Calculated properties

r2SCAN+rVV10 gives C23H24Cl2CoN5O2P (space group P1) a number of electrons in occupied 2p states per C atom of 2.8, a band center ε_2p − E_VBM of occupied C states of -5.74 eV, a number of electrons in occupied 3p states per P atom of 1.6, a band center ε_3p − E_VBM of occupied P states of -7.10 eV, a number of electrons in occupied 2p states per O atom of 4.8 and a band center ε_2p − E_VBM of occupied O states of -4.33 eV.